DFT results

Q: What does r2SCAN+rVV10 with HSE06 band edges give for Fm-3m BaS(100) on Fd-3m Ge(100)?
A: The valence offset (film less substrate) is -1.79 eV and the conduction offset (film less substrate) is 0.605 eV.